Calculated properties

Q: What does r²SCAN give for hexagonal B₂Hf?
A: The DOS near EF (about ±0.2 eV) is 0.090 states/eV per atom, the ħω_p (directional average) is 4.775 eV, the Drude plasma frequency for light polarized in the basal plane is 4.842 eV, the Drude plasma energy ħω_p along the c axis is 4.638 eV, the direction-averaged ρλ is 22.19 10⁻¹⁶ Ω m² and the in-plane ρ0 × λ (⊥ c) is 21.55 10⁻¹⁶ Ω m².

Q: What does PBEsol give for Cu3Pt in Fm-3m?
A: The DOS near EF (about ±0.2 eV) is 0.320 states/eV per atom, the average band velocity magnitude at EF is 7.543 10⁵ m/s, the ħω_p (directional average) is 6.501 eV and the direction-averaged ρλ is 9.288 10⁻¹⁶ Ω m².

Task: estimate the PBEsol result for AlNaSi in P4/nmm (-2% equibiaxial strain in (001)).
Answer: DOS near EF (about ±0.2 eV) 0.172 states/eV per atom, ħω_p (directional average) 1.824 eV, Drude plasma frequency for light polarized in the basal plane 2.210 eV, Drude plasma energy ħω_p along the c axis 0.462 eV, direction-averaged ρλ 58.92 10⁻¹⁶ Ω m² and in-plane ρ0 × λ (⊥ c) 41.05 10⁻¹⁶ Ω m²

Q: What does rev-vdW-DF2 give for CaSb₂Zn₂ in P-3m1 (remark: doubtful)?
A: The DOS near EF (about ±0.2 eV) is 0.048 states/eV per atom.

Q: What does WC give for A15 Nb3Sn in Pm-3n (at 9 GPa)?
A: The DOS near EF (about ±0.2 eV) is 1.387 states/eV per atom.

Q: What does PBEsol give for MoNbP₃Ta in P3m1?
A: The DOS near EF (about ±0.2 eV) is 0.397 states/eV per atom, the VRH shear modulus G is 134.0 GPa, the polycrystalline Young's modulus (Hill) is 333.2 GPa, the elastic stiffness coefficient c11 is 318.0 GPa, the elastic stiffness coefficient c12 is 117.7 GPa and the elastic stiffness coefficient c13 is 169.1 GPa.

Q: What does r²SCAN give for CuNiRu₂ in P3m1 (in the unit cell of Ru₂IrNi)?
A: The DOS near EF (about ±0.2 eV) is 1.072 states/eV per atom, the average band velocity magnitude at EF is 3.155 10⁵ m/s, the ħω_p (directional average) is 5.352 eV, the Drude plasma frequency for light polarized in the basal plane is 5.682 eV, the Drude plasma energy ħω_p along the c axis is 4.622 eV and the direction-averaged ρλ is 7.614 10⁻¹⁶ Ω m².

Task: estimate the r²SCAN result for Cu₂GeMg in Fm-3m (in the unit cell of LiCu₂Ge).
Answer: DOS near EF (about ±0.2 eV) 0.171 states/eV per atom and average band velocity magnitude at EF 7.689 10⁵ m/s

Task: estimate the RPBE result for PdTe in P6₃/mmc (in the unit cell of ScTe).
Answer: DOS near EF (about ±0.2 eV) 0.670 states/eV per atom

Task: estimate the PBEsol+SOC result for AgAl₂La in P4/nmm.
Answer: DOS near EF (about ±0.2 eV) 0.438 states/eV per atom

Task: estimate the PBEsol result for Heusler Ni₂ScSn.
Answer: DOS near EF (about ±0.2 eV) 0.636 states/eV per atom and average band velocity magnitude at EF 3.767 10⁵ m/s

Task: estimate the r²SCAN result for AuBiIn in F-43m.
Answer: DOS near EF (about ±0.2 eV) 0.578 states/eV per atom and average band velocity magnitude at EF 8.333 10⁵ m/s

Task: estimate the r²SCAN result for AlB2-type B₂V.
Answer: DOS near EF (about ±0.2 eV) 0.378 states/eV per atom and average band velocity magnitude at EF 5.142 10⁵ m/s

Q: What does RPBE give for rock-salt NZr (under 5 GPa)?
A: The DOS near EF (about ±0.2 eV) is 0.331 states/eV per atom and the average band velocity magnitude at EF is 10.31 10⁵ m/s.

Task: estimate the revPBE result for Al₃Rh in Pm-3m.
Answer: DOS near EF (about ±0.2 eV) 0.312 states/eV per atom and average band velocity magnitude at EF 6.061 10⁵ m/s

Q: What does LDA (VWN) give for C₄Nb₃Zr in Pmmm?
A: The DOS near EF (about ±0.2 eV) is 0.366 states/eV per atom.